Crystal & Symmetry & System & Functional & Remark & Result \\
\hline
Sr$_7$Sb$_3$N$_2$ & I4/mmm, no. 139 & - & r2SCAN+rVV10 & - & K$_0$ 46 GPa \\
kiddcreekite (Cu$_6$SnWS$_8$) & - & F$_\text{S}$ center, site multiplicity 16, Wyckoff letter e, coordinates 0.38 0.38 0.38 & HSE & - & (+/-) charge transition level above the VBM 1.21 eV; (+/-) charge transition level below the CBM 0.39 eV \\
SrCu$_2$(BO$_3$)$_2$ & I4/mcm, no. 140 & - & HSE & - & highest Cu on-site moment magnitude within atom-centered spheres 0.73 μB \\
rhombohedral BiI$_3$ & - & Mg$_\text{Bi}$ center & r2SCAN+rVV10 with HSE06 band edges & further charges may be stable & PL band width W(300 K) for electron capture by the 0 state 0.53 eV \\